DFT results

Crystal & Symmetry & Theory & Result \\
\hline
AlBSb2 & P-4m2 & rMS-RPBEl & unit cell volume 191.1 Å³; number of atoms in the cell 8 \\
Al3B2Sb5 & R3m & DFT-r2SCAN & unit cell volume (hexagonal axes) 748.4 Å³; number of atoms in the cell 30; volume per atom 24.95 Å³ \\
RbTaOI4 & C2 & r2SCAN+rVV10 & unit cell volume 468.2 Å³; number of atoms in the cell 14 \\
MgBiSbF12 & P1 & r2SCAN+rVV10 & unit cell volume (15 atoms) 194.6 Å³; volume per atom 12.97 Å³ \\
Ba4GaSn & P-1 & DFT-r2SCAN & unit cell volume (Z = 8) 2172 Å³ \\
Mn2SiO4 (dimanganese silicate) & Pnma & PET-OMATPES (a learned potential that was trained on r2SCAN), at its own relaxed structure and not DFT's & unit cell volume 322.3 Å³; number of atoms in the cell 28 \\
Zn4FeScO7 & P3m1 & r2SCAN+U & unit cell volume 151.6 Å³; number of atoms in the cell 13 \\
EuCuO2 & R-3m & SevenNet-l3i5 (machine-learned potential) & unit cell volume (hexagonal axes, 12 atoms) 204.1 Å³; volume per atom 17.01 Å³ \\
LiZrIrSi & F-43m & DFT-r2SCAN & unit cell volume 236.4 Å³; number of atoms in the cell 16; volume per atom 14.77 Å³ \\
AgZnPS2O2 & C2 & MACE-MPA-0 (machine-learned potential) & unit cell volume (14 atoms) 258.0 Å³ \\
CaGe2 & Cmmm & PET-OMat-S (machine-learned potential) & unit cell volume 141.7 Å³; number of atoms in the cell 6 \\
Sr2HfSnO6 & I4/m & DFT (LDA) & unit cell volume (Z = 2) 260.7 Å³ \\
GaIn2BP4 & Amm2 & PET-OMAD-S (machine-learned potential) & unit cell volume (16 atoms) 321.6 Å³; volume per atom 20.10 Å³ \\
GaAlN2 & R3m & PBE+D3(BJ) & unit cell volume (hexagonal axes) 132.5 Å³; number of atoms in the cell 12 \\
Ni2SiO4 (dinickel orthosilicate) & Fd-3m & HSEsol & unit cell volume 507.4 Å³; number of atoms in the cell 56 \\
CsCl-type caesium iodide & Pm-3m & DFT-r2SCAN & unit cell volume 98.13 Å³; number of atoms in the cell 2; volume per atom 49.06 Å³ \\